{"formula": "rock-salt lanthanum antimonide", "xc": "HSE06+D3", "unit-cell volume [Å³]": 264.2, "number of formula units Z": 4}
{"formula": "Lu₄B₂O₉", "sg": "P2₁/m, monoclinic", "xc": "DFT-HSE06", "unit-cell volume [Å³]": 361.8, "number of atoms in the cell": 30, "volume per atom [Å³]": 12.06}
{"formula": "Ce₆IrO₁₂", "sg": "R-3, rhombohedral", "xc": "SevenNet-0 (machine-learned potential)", "unit-cell volume (hexagonal axes, Z = 3) [Å³]": 842.2, "volume per atom [Å³]": 14.77}
{"formula": "BaZn₂Al₃", "sg": "P6/mmm, hexagonal", "xc": "PET-OMAD-S (machine-learned potential)", "unit-cell volume [Å³]": 121.5, "number of formula units Z": 1, "volume per atom [Å³]": 20.25}
{"formula": "HfRuSb", "sg": "F-43m, cubic", "xc": "DFT-r2SCAN", "unit-cell volume (Z = 4) [Å³]": 248.0}
{"formula": "Pd₂Pt₄Ge₃", "sg": "Amm2, orthorhombic", "xc": "DFT-PBE", "unit-cell volume (18 atoms) [Å³]": 283.3}
{"formula": "Pd₅PbGe", "sg": "P4/mmm, tetragonal", "xc": "DFT-PBEsol", "unit-cell volume [Å³]": 113.6, "number of atoms in the cell": 7}
{"formula": "W3Ru3Cd", "sg": "P-6m2", "xc": "DFT-r2SCAN", "unit-cell volume (7 atoms) [Å³]": 108.6}